DFT results

VMg<sub>3</sub>Rb<sub>4</sub>F<sub>12</sub> (space group Im-3m, no. 229); r2SCAN+U; magnetisation: 0.13 T
TiMn<sub>7</sub>Ca<sub>6</sub>Sr<sub>2</sub>O<sub>24</sub> (space group P1, no. 1); r2SCAN+U; magnetisation: 0.082 T
RhLaBa<sub>2</sub>O<sub>6</sub> (space group Fm-3m, no. 225); r2SCAN; magnetisation: 0.15 T; spin polarisation at Fermi level: -100 %
Ti5WZn2 (space group I4/mmm); r2SCAN; magnetisation: 0.25 T; spin polarisation at Fermi level: -12 %
PtLa<sub>2</sub>Ca (space group R3m, no. 160); r2SCAN; magnetisation: 0.009 T; spin polarisation at Fermi level: 13 %
ordered Ta<sub>0.5</sub>Nb<sub>0.5</sub>Se<sub>2</sub> (space group P-6m2, no. 187); r2SCAN+rVV10; magnetisation: 0.14 T; spin polarisation at Fermi level: -39 %
Rb2NpCl8 (space group C2/m); r2SCAN+U; magnetisation: 0.074 T
Ti<sub>3</sub>V<sub>2</sub>WP<sub>6</sub>O<sub>24</sub> (space group R3, no. 146); r2SCAN+U; magnetisation: 0.10 T
NiLiNa<sub>2</sub>Cl<sub>6</sub> (space group P1, no. 1); r2SCAN+U; magnetisation: 0.054 T
CoCs<sub>3</sub>Cl<sub>7</sub> (space group P2<sub>1</sub>/c, no. 14); r2SCAN+U+rVV10; magnetisation: 0.035 T
Li<sub>3</sub>FeVP<sub>4</sub>O<sub>14</sub> (space group P1, no. 1); r2SCAN+U; magnetisation: 0.26 T
Be<sub>2</sub>Cs<sub>3</sub>Cl<sub>8</sub> (space group R-3m, no. 166); r2SCAN+rVV10; magnetisation: 0.031 T; spin polarisation at Fermi level: -94 %
Ir<sub>7</sub>Fe<sub>5</sub> (space group Cmmm, no. 65); r2SCAN; magnetisation: 0.16 T; spin polarisation at Fermi level: 8 %
Ca2NpN3 (space group C2/m); r2SCAN; magnetisation: 0.26 T; spin polarisation at Fermi level: 100 %
AuLa<sub>4</sub>Ge (space group Pnma, no. 62); r2SCAN; magnetisation: 0.073 T; spin polarisation at Fermi level: 37 %
NiAs-type MnSb (space group P6<sub>3</sub>/mmc, no. 194); r2SCAN; magnetisation: 1.00 T; spin polarisation at Fermi level: 4 % [lab value: saturation magnetisation = 0.892 T (298 K)]
Pu<sub>2</sub>K<sub>3</sub>Cl<sub>8</sub> (space group Cmmm, no. 65); r2SCAN+rVV10; magnetisation: 0.37 T; spin polarisation at Fermi level: 100 %
Hf3Fe2Zn3 (space group P-62m); r2SCAN; magnetisation: 0.28 T; spin polarisation at Fermi level: 9 %
CuAg<sub>4</sub>F<sub>6</sub> (space group P4/mnc, no. 128); r2SCAN+U; magnetisation: 0.077 T
quadruple perovskite Mn<sub>4</sub>Cu<sub>3</sub>LaO<sub>12</sub>; r2SCAN+U; magnetisation: 0.59 T; spin polarisation at Fermi level: 100 %
Y3Ni4Ga4 (space group Immm); r2SCAN; magnetisation: 0.026 T; spin polarisation at Fermi level: 5 %
Pt<sub>3</sub>NiK<sub>2</sub>O<sub>6</sub> (space group R-3m, no. 166); r2SCAN+U; magnetisation: 0.24 T; spin polarisation at Fermi level: -98 %
Sn<sub>2</sub>Cr<sub>3</sub>Mn<sub>3</sub>O<sub>16</sub> (space group Cm, no. 8); r2SCAN+U; magnetisation: 0.65 T
Ni<sub>8</sub>Zr (space group I4/mmm, no. 139); r2SCAN; magnetisation: 0.38 T; spin polarisation at Fermi level: -72 %